DFT results

Formula  Space group  Theory  Result
wurtzite zinc oxide  -  Tersoff (force field)  unit cell volume 47.17 Å³; number of atoms in the cell 4; volume per atom 11.79 Å³
Fe3TlTe3  No. 176  PBEsol  volume of the unit cell 303.3 Å³; number of formula units Z 2
MgAgGa  I4mm  r2SCAN  unit cell volume (Z = 2) 106.4 Å³
HfZrWC2  No. 160  r2SCAN  unit cell volume (hexagonal axes) 205.6 Å³; number of atoms in the cell 15; volume per atom 13.71 Å³
Y4Au2O  No. 139  r2SCAN  unit cell volume (Z = 2) 318.8 Å³
Cu2AlBS4  No. 82  SevenNet-0 (machine-learned potential)  unit cell volume 262.0 Å³; number of atoms in the cell 16
Fe5Nb(PO4)6  No. 146  r2SCAN+U  cell volume V (hexagonal axes) 1334 Å³; number of atoms in the cell 108
Be2TeSe  Cmmm  r2SCAN  conventional cell volume 332.4 Å³; number of atoms in the cell 16